Q: What does rVV10 give for Ti3Te2 [I4/mmm]?
A: The unit-cell volume (10 atoms) is 225.5 Å³.

Task: estimate the DFT-HSE06 result for Mg2CdHf3N6 [P31m].
Answer: volume of the conventional unit cell (Z = 1) 153.6 Å³ and volume per atom 12.80 Å³

Q: What does DFT-r2SCAN give for D03 TaW3?
A: The unit cell volume is 261.0 Å³, the number of atoms in the cell is 16 and the volume per atom is 16.31 Å³.

Task: estimate the HSE06+D3 result for PbHg2SeS2 [P1].
Answer: unit-cell volume (6 atoms) 150.8 Å³ and volume per atom 25.14 Å³